Calculations on Ag2MgSiTe4 in I-42m with r²SCAN+SOC (remark: The undoped crystal's own electrons and holes change the coefficient by 10 μV/K or more up to 10¹⁸ per cm³ at 900 K, and the second set's often at heavier doping and lower temperature too. Those values hang on the gap, and on giving electrons and holes the same relaxation time. r2SCAN usually makes a gap too narrow. HSE06 gives these bands a gap of 1.22 eV) yield a Seebeck coefficient Sa of the undoped material at 600 K of -331 uV/K, a Seebeck coefficient Sa of the undoped material at 900 K of -178 uV/K, a c-axis Seebeck coefficient αc (undoped, T = 600 K) of -171 uV/K and a c-axis Seebeck coefficient αc (undoped, T = 900 K) of 25 uV/K.

Calculations on Co3CuPt3 in Cm (strained +4.5% in shear between [001] and [010]) with EAM (force field) yield an E_strain of 6.767 meV per atom and a tangential stress of 3.849 GPa.

Calculations on B4RuZr in Pbam with r2SCAN meta-GGA yield an electric field gradient Vzz at Zr of 1.97 ×10²¹ V/m², a ηQ(Zr) of 0.98, a Zr NQCC (absolute value) of 8.39 MHz, a highest ν_NQR(Zr) of 2.23 MHz, an electric field gradient Vzz at Ru of 0.85 ×10²¹ V/m² and a ηQ(Ru) of 0.22.

Calculations on MgO3Zn2 in I-4m2 (at 8 GPa) with r2SCAN meta-GGA yield a volume per atom of 11.3 A^3/atom.

Calculations on Gd5Si3 in P63/mcm with r2SCAN meta-GGA yield a N_5d(EF) of Gd in states/(eV·Gd atom) of 0.38, a N_4f(EF) of Gd in states/(eV·Gd atom) of 0.002 and a N_3p(EF) of Si in states/(eV·Si atom) of 0.063.

With PET-OMat-S (machine-learned potential), we obtain for Au2BaGaGe in P4/nmm a G_VRH of 20.76 GPa, a polycrystalline Young's modulus (Hill) of 55.79 GPa, an elastic modulus C11 of 92.29 GPa, an elastic modulus C12 of 29.27 GPa, an elastic modulus C13 of 53.52 GPa and an elastic modulus C33 of 80.89 GPa.

With r2SCAN meta-GGA, we obtain for a dilute Pd dopant in stannite Cu2HgS4Sn (remark: it replaces Hg; with a chemical potential of 0.0 eV for the replaced atom) a ΔH_sol (elemental solute reference) of 0.56 eV.

With r2SCAN meta-GGA, we obtain for BNaPt3 in P6/mmm an energy below which phonons contribute half of the electrical resistivity at 77 K of 10 meV.